Computed values

AgAu3Bi4O8 (No. 166) by DFT-PBEsol => unit cell volume (hexagonal axes) 873.5 Å³, number of atoms in the cell 48
YRhGaSb3 (No. 99) by r2SCAN+rVV10 => unit cell volume (72 atoms) 1711 Å³
TaWB (No. 63) by hybrid DFT (HSE06) => unit cell volume 153.0 Å³, number of formula units Z 4
NaBiHf2O6 (Fm-3m) by DFT (LDA) => unit cell volume (40 atoms) 526.4 Å³
Sc4Ni3Al4Si4 (No. 139) by DFT-PBE => unit cell volume (30 atoms) 486.9 Å³
IrCoCuAl3 (No. 99) by SevenNet-l3i5 (machine-learned potential) => unit cell volume (Z = 1) 77.89 Å³
MgZnTe2 (No. 26) by DFT-PBEsol => unit cell volume 244.8 Å³, number of formula units Z 2, volume per atom 30.61 Å³
BaLuO6Br (No. 149) by SevenNet-l3i5 (machine-learned potential) => unit cell volume (Z = 1) 147.1 Å³
NiSn (Pm-3m) by SevenNet-0 (machine-learned potential) => unit cell volume (Z = 1) 32.57 Å³
InB3N2As2 (No. 38) by GFN1-xTB (tight binding) (remark: doubtful: it relaxed to a cell whose proportions differ from the given one's by over 8%) => unit cell volume 227.0 Å³, number of atoms in the cell 16, volume per atom 14.19 Å³
GaN by SCAN => unit cell volume 45.59 Å³, number of atoms in the cell 4
SrAuBi (No. 187) by DFT (r2SCAN) => unit cell volume (3 atoms) 92.00 Å³